orthorhombic La2Ni5Ga4 (Fmmm) / DFT-r2SCAN (remark: metallic, and in good metals electrons carry most of the heat) / Pugh's ratio B/G: 2.76 / compressional wave velocity: 4.55 km s⁻¹ / transverse elastic wave velocity v_t: 2.25 km s⁻¹ / v_m: 2.52 km s⁻¹ / Debye characteristic temperature: 293 K / theoretical minimum κ_L: 0.77 W m⁻¹ K⁻¹
tetragonal BeAs2 (I4_122) / perturbation theory (r2SCAN) / high-frequency dielectric constant ε_∞ used in the AMSET calculation: 14.8